crystal & system & functional & remark & electron injection barrier at the contact [eV] & Schottky barrier height for holes [eV] \\
\hline
C49-TiSi2(131)/Si(111) interface with Ga substituted for Si & 1.3×10¹⁴/cm² & HSE06 & an idealized interface; the same calculation in r2SCAN failed its lab check & 0.86 & 0.29 \\